Calculated properties

YZnPO in #166, vacancy on the Zn sublattice / r2SCAN with HSE06 band edges / trap level E_t − E_v (-1/0) 0.02 eV / trap depth E_c − E_t (-1/0) 2.02 eV / trap level E_t − E_v (-2/-1) 0.09 eV / trap depth E_c − E_t (-2/-1) 1.95 eV
Cr3Pt5 in #65 / r2SCAN / modulus of rigidity (G) 111 GPa / E 284 GPa / Poisson's ratio ν 0.28 / mass density 16.1 g/cm3 / B 214 GPa / universal elastic anisotropy index 0.36
nickel titanate in #148, R-3 ordered phase, 62% dissimilar pairs / PBEsol (remark: not the ground state) / largest atomic spin magnetic moment 1.489 μ_B / energy per atom referenced to the R-3-ordered phase with 25% unlike pairs 46.90 meV/atom; vs lab value: NiTiO3 (ilmenite, R-3): ordered moment 2.25 μB (for Ni)
LiHfPdGa in F-43m, on the lattice of LiTiPdGa / HSE06 / calculated minimum direct band gap 2.046 eV
K2WO3S in #12 / GW (G₀W₀@r2SCAN) / calculated E_gap 6.1 eV
calcite-type AlBO3 in R-3c, at 600 K / r2SCAN / a-axis κ_ph within one 100 nm crystallite 16 W/(m·K) / phonon thermal conductivity in the b direction inside one 100 nm grain 16 W/(m·K) / grain-interior phonon thermal conductivity parallel to c at 100 nm grain size 14 W/(m·K)
Hf2Rh2Zn in #71 / LAK (remark: doubtful: it includes the strain energy of another functional's geometry) / formation energy -0.7 eV per atom
BaAg4Cu3F12 in #204 / r2SCAN+U / E above hull 102 meV/atom / mass density 5.48 g/cm3
beta-silicon triboride, As-on-Si substitution, 8i site, fractional coordinates 0.23, 0.25, 0.56, growth regime where this defect forms most readily / r2SCAN with HSE06 band edges / energy of defect formation with the Fermi level at the gap centre 0.74 eV
trivanadium heptoxide in #59 / HSE06 / calculated E_gap 2.2 eV
Sc2SiAs in #63 / r2SCAN / scandium 3d occupation number per atom 1.9 / occupied Sc 3d band centre relative to E_F -2.28 eV / silicon 3p occupation number per atom 3.1 / occupied Si 3p band centre relative to E_F -3.24 eV / arsenic 4s occupation number per atom 1.6 / occupied As 4s band centre relative to E_F -10.94 eV
Pr2Sm2O4Se3 in #38 / r2SCAN / atomic volume 20 Å3/atom
HgGeSe in P3m1, holes / HSE06+SOC / highest power factor normalised by the relaxation time at 300 K 8.4 ×10¹⁰ W/(m K² s) / highest power factor normalised by the relaxation time at 600 K 21 ×10¹⁰ W/(m K² s) / highest power factor normalised by the relaxation time at 900 K 32 ×10¹⁰ W/(m K² s)
Cu2ZnZrSe4 in #121 / MACE-MPA-0 (machine-learned potential) / softest optical mode frequency at q = 0 (negative if unstable) 43.88 1/cm
tetragonal germanium dioxide, pair made of an As-on-Ge substitution and an As-on-Ge substitution / HSE06 (remark: at or just beyond a band edge in HSE06) / trap level E_t − E_v (-2/0) 4.07 eV / trap depth E_c − E_t (-2/0) -0.33 eV
SrSnF4 in #123 / r2SCAN / electric field gradient V_zz at F 1.70 ×10²¹ V/m² / electric field gradient asymmetry η at the fluorine nucleus 0.88